r²SCAN+rVV10 run on FrYbI3 in Cmcm finished: volume of the unit cell (20 atoms) = 868.2 Å³, volume per atom = 43.41 Å³
PW91 run on cubic Pt in Fm-3m finished: volume of the unit cell = 62.36 Å³, number of atoms in the cell = 4, volume per atom = 15.59 Å³
SOGGA run on tetragonal Mn3Co4Si in P4/mmm finished: volume of the unit cell (8 atoms) = 86.96 Å³
HSE06 run on tetragonal Cs2LiCdF6 in I4/mmm (remark: doubtful: it relaxed to a cell whose proportions differ from the given one's by over 8%) finished: volume of the unit cell = 352.6 Å³, number of formula units Z = 2
PET-OMat-S+D3(BJ) (machine-learned potential) run on cubic ordered ZnTe0.25Se0.75 in P-43m finished: volume of the unit cell (8 atoms) = 192.2 Å³
r²SCAN+rVV10 run on trigonal Mg2MnPCl3 in P3m1 finished: volume of the unit cell (14 atoms) = 290.9 Å³, volume per atom = 20.78 Å³
r2SCAN run on orthorhombic BaSr2CaTe4 in Cmmm finished: volume of the unit cell (16 atoms) = 605.4 Å³
PBEsol run on MgVF5 in C2/c finished: volume of the unit cell (28 atoms) = 334.2 Å³
PET-OMat-S (machine-learned potential) run on monoclinic Ta6Ru5Rh in C2/m finished: volume of the unit cell (Z = 2) = 384.6 Å³
r2SCAN run on orthorhombic Ag5In in Cmmm finished: volume of the unit cell (12 atoms) = 216.0 Å³
PBEsol run on hexagonal HfPdSi in P-62m finished: volume of the unit cell = 142.4 Å³, number of atoms in the cell = 9
PBEsol run on monoclinic SiCO4 in P2_1 finished: volume of the unit cell = 128.4 Å³, number of formula units Z = 2